Computed values

Crystal	Space group	Method	Remark	Result
Cs2TlAlF6	Fm-3m, No. 225	r2SCAN	-	magnetic moment per formula unit 0.00 μB
Tl2WBr6	I4/m, No. 87	r2SCAN+U+rVV10	-	magnetic moment 0.00 μB per formula unit
L21 FeCo2Ga	-	vdW-DF2	-	total spin moment 5.02 μB per formula unit
CsBa2AlO4	P213, No. 198	r2SCAN	-	magnetic moment 0.00 μB per formula unit
VReCl6	P-31c, No. 163	r2SCAN+U+rVV10	-	net magnetic moment 0.00 μB/formula unit
CrFe14Ge	Cmmm, No. 65	r2SCAN	-	total spin moment per formula unit 33.20 μB
PdFe	Pm-3m	PBEsol	not the ground state	magnetic moment 3.43 μB per formula unit
LaThSbSiO4	Pbcm	r2SCAN	-	magnetic moment 0.00 μB/formula unit
IrNO2F6	Cmmm, No. 65	MS1	other calculations of this phase find no net moment	total magnetic moment 2.0 μB per formula unit
TiRuFe2O6	R3, No. 146	MS2	another spin order may be lower	net magnetic moment 1.82 μB per formula unit
In4Sb2S9	P-3c1	HSE06	-	net magnetic moment 0.00 μB per formula unit
CeCo6Ni6B6	R-3m, No. 166	r2SCAN	the magnetic order is undecided	magnetic moment 5.82 μB per formula unit